| Formula | Symmetry | Theory | Result |
|---|---|---|---|
| Rb2CrO3 | C2/c | r²SCAN+U shifted to the HSE06 gap | refractive index at long wavelengths 1.83; electronic permittivity 3.35; refractive index at 589 nm 1.87; birefringence at long wavelengths 0.133; birefringence at 589 nm 0.150; Abbe number 29 |
| Cs4CaGe3Br12 | Im-3m | r²SCAN+rVV10 shifted to the HSE06 gap | refractive index at long wavelengths 2.24; electronic permittivity 5.00; refractive index at 589 nm 2.71; onset of direct absorption at 1 per μm 2.15 eV; calculated onset above band gap 0.02 eV; onset of direct absorption at 10 per μm 2.48 eV |
| C12H9InO6 | Pmc21 | r²SCAN+rVV10 shifted to the HSE06 gap | refractive index at long wavelengths 1.89; electronic permittivity 3.56; refractive index at 589 nm 1.97; birefringence at long wavelengths 0.536; birefringence at 589 nm 0.658; Abbe number 12 |
| TlCrGeS3 | #11 | r²SCAN shifted to the HSE06 gap | refractive index at long wavelengths 3.10; electronic permittivity 9.61; refractive index at 589 nm 3.68; birefringence at long wavelengths 0.356; birefringence at 589 nm 0.469; onset of direct absorption at 1 per μm 1.14 eV |